{"compound": "CaAg2Al2", "space_group": "P4/nmm", "method": "r2SCAN", "unit-cell volume (Z = 2) [Å³]": 206.5, "volume per atom [Å³]": 20.65}